AgLi₂P (space group Cmcm) by GGA-PBEsol → volume of the unit cell 258.4 Å³, number of formula units Z 4
In₂Al₃LiS₄Se₄ (space group P4̄) by r²SCAN → volume of the unit cell (14 atoms) 341.3 Å³
ordered HgS₀.₂Se₀.₈ (space group I4̄) by GGA-PBEsol → volume of the unit cell (20 atoms) 561.9 Å³
Al₂Y₆C (space group Fm3̄m) by MS-B86bl → volume of the unit cell (36 atoms) 926.7 Å³
Cr₇Al₈Se₂₀ (space group C2/m) by r2SCAN+rVV10 → volume of the unit cell (140 atoms) 3164 Å³
Sn₉Si₇ (space group P3m1) by r²SCAN → volume of the unit cell 449.4 Å³, number of formula units Z 1
Ti₂BaO₅ (space group Pnma) by GGA-PBEsol → volume of the unit cell (32 atoms) 433.1 Å³, volume per atom 13.53 Å³
Ag₃Pt (space group P4/mmm) by EAM (force field) → volume of the unit cell 64.60 Å³, number of atoms in the cell 4
VCrF₆ (space group R3̄) by B3PW91 → volume of the unit cell (hexagonal axes) 310.5 Å³, number of atoms in the cell 24
Sn₃Au₃CuIn₂ (space group P3m1) by r²SCAN → volume of the unit cell 205.8 Å³, number of formula units Z 1
Cr₅TaN₆ (space group C2/m) by DFT-LDA → volume of the unit cell 197.2 Å³, number of atoms in the cell 24
Zn₄Pt₅Fe (space group P4/mmm) by r2SCAN+rVV10 → volume of the unit cell 139.5 Å³, number of formula units Z 1, volume per atom 13.95 Å³
B2 MnPd (space group Pm-3m) by HSE (remark: not the ground state) → volume of the unit cell (2 atoms) 31.29 Å³
Ga₄InCd (space group I4̄m2) by HSE → volume of the unit cell 255.6 Å³, number of atoms in the cell 12
Re2SiO6 (space group P-31m) by GGA-PBEsol → volume of the unit cell 82.62 Å³, number of atoms in the cell 9
PrPa2O6 (space group P-3m1) by r²SCAN → volume of the unit cell 125.3 Å³, number of formula units Z 1
CaHgGe (space group P4/nmm) by GGA-PBEsol → volume of the unit cell 140.9 Å³, number of atoms in the cell 6, volume per atom 23.48 Å³
MnP-type NiSi by vdW-DF3-opt2 → volume of the unit cell 96.64 Å³, number of formula units Z 4, volume per atom 12.08 Å³
GeSb2Se2Te2 (space group Pmm2) by optB88-vdW → volume of the unit cell (14 atoms) 430.8 Å³
ZrNb₃O₈ (space group I4̄2m) by GGA-PBEsol → volume of the unit cell (24 atoms) 254.1 Å³
LaB₆ (space group Pm3̄m) by DFT-LDA → volume of the unit cell (7 atoms) 68.81 Å³, volume per atom 9.830 Å³
In₄PbP₄Se (space group R3m) by PET-OMat-S (machine-learned potential) → volume of the unit cell (hexagonal axes, 30 atoms) 862.6 Å³, volume per atom 28.75 Å³
Li2HgSnSeTe3 (space group Cm) by DFT-LDA → volume of the unit cell (Z = 2) 468.0 Å³, volume per atom 29.25 Å³
RuFeTi₂ (space group P4/mmm) by r²SCAN → volume of the unit cell 54.96 Å³, number of formula units Z 1
Sn₆Ag₅Au (space group P3̄m1) by PET-OMat-S (machine-learned potential) → volume of the unit cell 290.3 Å³, number of formula units Z 1
PrH2 (space group Fm-3m) by vdW-DF3-opt2 → volume of the unit cell 168.7 Å³, number of atoms in the cell 12
Co3PtSe4S4 (space group C2/m) by rVV10 → volume of the unit cell (24 atoms) 433.1 Å³, volume per atom 18.05 Å³
RbYCdN2 (space group Ima2) by PET-MAD-S 1.6 (machine-learned potential) → volume of the unit cell 980.7 Å³, number of atoms in the cell 40
NbHf₂Sc₃N₆ (space group C2/m) by GGA-PBEsol → volume of the unit cell 265.4 Å³, number of formula units Z 2, volume per atom 11.06 Å³
ordered Hf₀.₅Zr₀.₅O₂ (space group C2/m) by GGA-PBE → volume of the unit cell 264.6 Å³, number of atoms in the cell 24
Mn2UO6 (space group P42/mnm) by r2SCAN+U → volume of the unit cell (Z = 2) 220.9 Å³
Nb₅Ta₄ (space group I4/mmm) by PET-OMAD-S (machine-learned potential) → volume of the unit cell (18 atoms) 316.7 Å³